Simulation summary

r2SCAN predicts that Fe2Co (space group No. 65) has a single-crystal elastic constant C44 of 138 GPa, a single-crystal elastic constant C55 of 148 GPa and a single-crystal elastic constant C66 of 78.1 GPa.

r²SCAN+U predicts that AuCrO4 (space group No. 11) has a shear modulus of 14.5 GPa, a Young's modulus E of 37.3 GPa, a Poisson ratio (ν) of 0.28, a volumetric mass density of 5.94 g/cm^3, a B of 19.5 GPa and a universal elastic anisotropy index of 4.1.

HSE06 predicts that Cu2InAlO4 (space group No. 164) has a magnetic moment of 0.00 Bohr magnetons per atom.

r2SCAN gives Hf2Ni2BiSb (space group No. 12) (remark: doubtful: it includes the strain energy of another functional's geometry) a formation energy referenced to the Pmma phases of HfNiBi and HfNiSb of -4.912 meV atom⁻¹.

r2SCAN predicts that HfZr3Co8 (space group R3m) has a computed Eg of 0.00 eV.

HSE06 gives Pa2O2SeS2 (space group R-3m) a computed monolayer band gap of 1.58 eV.

r2SCAN gives BaCaCr2O8 (space group No. 164) a distance to the convex hull of 41 meV atom⁻¹, an E_coh of 5.33 eV per atom and a volumetric mass density of 3.27 g/cm^3.

r²SCAN+D3(BJ) predicts that HgB2C8N8 (space group No. 164) ((0001) biaxial strain, ε = +1.5%) has a lowest ω_opt(Γ) (< 0 if imaginary) of 39.61 1/cm.